First-principles data

formula & space group & theory & absorption cross section per particle volume (C_abs/V) for a small sphere immersed in water, 400 to 700 nm [μm²/μm³] & absorption cross section per particle volume (C_abs/V) for a small sphere immersed in water, 700 to 1350 nm [μm²/μm³] \\
\hline
ScTiNi4 & F-43m & r2SCAN meta-GGA & 15 & 2.4 \\